DFT results

According to HSE06 hybrid DFT, CaZrTiPt2 (I-4m2) has a cell volume V of 215.5 Å³, a number of formula units Z of 2 and a volume per atom of 21.55 Å³. At the PET-MAD-S 1.6+D3(BJ) (machine-learned potential) level, NbNaO₃ (No. 160) shows a unit cell volume (hexagonal axes, Z = 3) of 184.9 Å³. According to DFT-LDA, CGeSi₄ (No. 8) has a volume of the unit cell (12 atoms) of 194.4 Å³. At the MACE-MPA-0 (machine-learned potential) level, AgZnPd₁₀ (No. 12) shows a volume of the conventional unit cell (24 atoms) of 373.4 Å³ and a volume per atom of 15.56 Å³. At the r2SCAN meta-GGA level, Zn₅La (No. 216) shows a cell volume V (Z = 4) of 442.4 Å³. According to DFT (PBEsol), NiAs-type MoN (P63/mmc) has a unit cell volume (4 atoms) of 39.03 Å³ and a volume per atom of 9.758 Å³. According to DFT (PBEsol), Y2ScGe2 (P4/mbm) has a conventional cell volume of 221.8 Å³, a number of atoms in the cell of 10 and a volume per atom of 22.18 Å³. According to MACE-MPA-0 (machine-learned potential), KI (No. 194) has a unit cell volume (4 atoms) of 187.9 Å³ and a volume per atom of 46.97 Å³. According to r²SCAN+rVV10, La₆As₅Te (No. 12) has a unit cell volume (24 atoms) of 721.9 Å³. According to HSE06 hybrid DFT, CdBeGe₂As₄ (No. 82) has a unit-cell volume (Z = 2) of 358.7 Å³. According to r²SCAN+U+rVV10, Fe₂Cs₃Cl₉ (No. 194) has a unit cell volume of 793.2 Å³ and a number of formula units Z of 2. At the r2SCAN meta-GGA level, Ga₆La (No. 221) shows a volume of the unit cell of 197.2 Å³ and a number of atoms in the cell of 7. At the r2SCAN meta-GGA level, MoVTiN₃ (No. 190) shows a cell volume V of 112.0 Å³ and a number of atoms in the cell of 12. At the DFT (PBE) level, Ir₂CoSi₆ (No. 139) shows a unit cell volume (Z = 2) of 263.9 Å³. At the r2SCAN meta-GGA level, Ti₃HfSi₄ (No. 6) shows a unit cell volume of 122.7 Å³ and a number of formula units Z of 1. At the DFT (PBEsol) level, Li5Ni (P-62m) shows a volume of the conventional unit cell (Z = 1) of 90.49 Å³ and a volume per atom of 15.08 Å³.